LDA gives Li₄Cr₃NiO₈ (lithium chromium nickel oxide) (R-3m) (remark: not the ground state) a net magnetic moment of 10.00 μB per formula unit.
r2SCAN gives pentavanadium octasulfide (C2/m) a net magnetic moment of 0.00 μB per formula unit.
r2SCAN gives Mg₃Zr₄N₇ (magnesium zirconium nitride) (R3) a net magnetic moment of 0.00 μB per formula unit.
SCAN predicts that NaV2O4 (C2/c) has a net magnetic moment of 3.00 μB per formula unit.
r2SCAN predicts that L10 NiPt (P4/mmm) has a net magnetic moment of 1.26 μB per formula unit.
r2SCAN gives the Ba-Ir-Zn compound BaIrZn₂ (Cmcm) a net magnetic moment of 0.00 μB per formula unit.
PBEsol gives Rb₂SmScTe₄ (rubidium samarium scandium telluride) (R-3m) (remark: 4f moments left out) a net magnetic moment of 0.00 μB per formula unit.
r²SCAN+rVV10 predicts that Rb6CdBr8F32 (P422) has a net magnetic moment of 0.00 μB per formula unit.
r²SCAN+rVV10 gives manganese silicon nitride (P-4m2) a net magnetic moment of 0.00 μB per formula unit.
HSE06 gives LiScMn2O4 (Pmmm) a net magnetic moment of 0.00 μB per formula unit.
r2SCAN gives the Ca-Rh-Cu compound CaRhCu (Pnma) a net magnetic moment of 0.00 μB per formula unit.
r2SCAN predicts that CuGaI₄ (copper gallium iodide) (I-4) has a net magnetic moment of 0.00 μB per formula unit.